First-principles data

Compound  Space group  Method  low-frequency dielectric constant
orthorhombic yttrium cobaltite  -  r2SCAN+U  15.7
LaBiO$_4$  P2$_1$/c  r2SCAN  18.4